Calculated properties

LaScPt2Zn (I-4m2), +3% biaxial strain in the (001) plane, other dimensions held; HSE06; lowest q = 0 optical phonon frequency ν_opt (minus sign if imaginary) 58.85 cm⁻¹
AuCuAl2Se4 (I-4, tetragonal); PBEsol; lowest q = 0 optical phonon frequency ν_opt (minus sign if imaginary) 20.31 cm⁻¹
Ta4CoSi (I422, tetragonal), under uniaxial strain of -0.8% in the [110] direction; PBEsol; lowest q = 0 optical phonon frequency ν_opt (minus sign if imaginary) 90.19 cm⁻¹
Tl2Te (P-3m1); optB86b-vdW; lowest q = 0 optical phonon frequency ν_opt (minus sign if imaginary) 58.86 cm⁻¹
Sb2GaN2As (P3m1, trigonal), in the In2GaN2As lattice; PBEsol; lowest q = 0 optical phonon frequency ν_opt (minus sign if imaginary) -27.40 cm⁻¹
RbSrCO3F (P-6m2, hexagonal), (10-10) biaxial strain, ε∥ = +2%, ε⊥ = 0; PBEsol; lowest q = 0 optical phonon frequency ν_opt (minus sign if imaginary) 72.90 cm⁻¹; orientationally averaged electronic relative permittivity εr,∞ 2.407; long-wavelength index of refraction (isotropic average) 1.552
ScPt2Zn3 (P6/mmm), +1% biaxial strain in the (0001) plane, other dimensions held; PBEsol; lowest q = 0 optical phonon frequency ν_opt (minus sign if imaginary) 40.75 cm⁻¹
Zn2HgSe2Te (Cm), +1.5% shear strain between [100] and [010]; PBEsol; lowest q = 0 optical phonon frequency ν_opt (minus sign if imaginary) 21.23 cm⁻¹
RbKLi2Se2 (P4mm, tetragonal), -3% (110) biaxial strain; PBEsol; lowest q = 0 optical phonon frequency ν_opt (minus sign if imaginary) 76.51 cm⁻¹; orientationally averaged electronic relative permittivity εr,∞ 4.212; long-wavelength index of refraction (isotropic average) 2.052
BiTlF6 (R-3); r2SCAN (remark: doubtful: it relaxed to a cell whose proportions differ from the given one's by over 8%); lowest q = 0 optical phonon frequency ν_opt (minus sign if imaginary) 60.93 cm⁻¹; orientationally averaged electronic relative permittivity εr,∞ 2.898; long-wavelength index of refraction (isotropic average) 1.702
Hg2Zn4TeSSe4 (C2, monoclinic); r2SCAN; lowest q = 0 optical phonon frequency ν_opt (minus sign if imaginary) 20.60 cm⁻¹
PtNi2Ge4 (R-3m, rhombohedral); r2SCAN; lowest q = 0 optical phonon frequency ν_opt (minus sign if imaginary) 62.73 cm⁻¹
C12H12Cl4N2Ni (P-1, triclinic); rVV10; lowest q = 0 optical phonon frequency ν_opt (minus sign if imaginary) 47.34 cm⁻¹
ordered Cd0.25Mg0.75O (P-4m2, tetragonal); HSE06; lowest q = 0 optical phonon frequency ν_opt (minus sign if imaginary) 94.55 cm⁻¹
MoNbPd4 (Pmmm); PBEsol; lowest q = 0 optical phonon frequency ν_opt (minus sign if imaginary) 87.23 cm⁻¹
Rh2CdSn3 (Fmmm, orthorhombic); PET-MAD-S 1.6 (machine-learned potential); lowest q = 0 optical phonon frequency ν_opt (minus sign if imaginary) -65.88 cm⁻¹